- Cd3STe3Zn in R3m: PET-OMat-S+D3(BJ) (machine-learned potential) lowest optical phonon at the zone centre (negative if imaginary) 21.38 cm⁻¹
- CaHg2S4Zn in P3m1: r2SCAN lowest optical phonon at the zone centre (negative if imaginary) 17.90 cm⁻¹, mean lattice thermal conductivity at 300 K 0.972 W/(m K), lattice thermal conductivity across the c axis at 300 K 1.228 W/(m K), mean lattice thermal conductivity at 300 K with a single isotope of each element 0.977 W/(m K)
- Al3Hf2Os in P63/mmc: MACE-MPA-0 (machine-learned potential) lowest optical phonon at the zone centre (negative if imaginary) 57.65 cm⁻¹
- HfNiPtSi2 in I-4m2: GAM lowest optical phonon at the zone centre (negative if imaginary) 125.2 cm⁻¹
- Al3BN2P2 in P-4m2, +2.4% biaxial (001) strain at constant perpendicular cell length: PBEsol lowest optical phonon at the zone centre (negative if imaginary) 169.8 cm⁻¹
- Ba2NaOSb in P4/mmm: PBEsol lowest optical phonon at the zone centre (negative if imaginary) 51.92 cm⁻¹
- Mo3Rh in Fm-3m: r2SCAN lowest optical phonon at the zone centre (negative if imaginary) -128.1 cm⁻¹
- AsBiLa3Sb in C2/c: PET-MAD-S 1.6 (machine-learned potential) lowest optical phonon at the zone centre (negative if imaginary) 63.05 cm⁻¹
- VSi2 in Fddd: HSE06 lowest optical phonon at the zone centre (negative if imaginary) 213.9 cm⁻¹
- Mg2Cd2SSe2Te in Amm2: PBEsol lowest optical phonon at the zone centre (negative if imaginary) 33.70 cm⁻¹
- CuNbNi6 in Cmmm: r2SCAN lowest optical phonon at the zone centre (negative if imaginary) 88.33 cm⁻¹
- GaIn3S3Se in Pm, -2% isotropic strain within the (001) plane: r2SCAN lowest optical phonon at the zone centre (negative if imaginary) 44.77 cm⁻¹
- thallous fluoride (TlF) in P4/nmm, at a pressure of 1 GPa: r2SCAN+rVV10 lowest optical phonon at the zone centre (negative if imaginary) 41.10 cm⁻¹
- B2Rh3Y in P6/mmm: PBEsol lowest optical phonon at the zone centre (negative if imaginary) 95.20 cm⁻¹, resistivity from phonons at 300 K (in the basal plane) 72.00 μΩ cm, resistivity from phonons at 300 K (along c) 11.98 μΩ cm, electron-phonon coupling constant λ 0.621, electrons' mean free path at 300 K 5.468 nm
- BiCa2Cd2P2SbSr2 in Cm, same cell size and shape as Sr2Ca2Mg2P2BiSb: HSE06 lowest optical phonon at the zone centre (negative if imaginary) 42.97 cm⁻¹
- HfN2Zn in R-3m: PBEsol lowest optical phonon at the zone centre (negative if imaginary) 89.16 cm⁻¹
- Y2Ru2Zn in Immm, +3.6% shear strain between [010] and [100]: PBEsol lowest optical phonon at the zone centre (negative if imaginary) 111.3 cm⁻¹
- GeO4Rh in Cmmm, -1% uniaxial strain parallel to [010]: HSE06 lowest optical phonon at the zone centre (negative if imaginary) 144.0 cm⁻¹
- caesium azide (CsN3) in R-3m: PET-OMAD-S (machine-learned potential) lowest optical phonon at the zone centre (negative if imaginary) 100.1 cm⁻¹
- NbPd2Ti3 in P4/mmm: PBEsol lowest optical phonon at the zone centre (negative if imaginary) 86.06 cm⁻¹
- CNTa2Ti2 in P-3m1: HSE06 lowest optical phonon at the zone centre (negative if imaginary) 98.76 cm⁻¹
- Ti3FeAl4 in P4/mmm: HSE06 lowest optical phonon at the zone centre (negative if imaginary) 111.6 cm⁻¹
- As2BIn4PSb2 in Cm: r2SCAN lowest optical phonon at the zone centre (negative if imaginary) 38.62 cm⁻¹
- Ge2MoNi2Pd in P4mm, -1.5% uniaxial strain parallel to [001]: r2SCAN lowest optical phonon at the zone centre (negative if imaginary) 98.77 cm⁻¹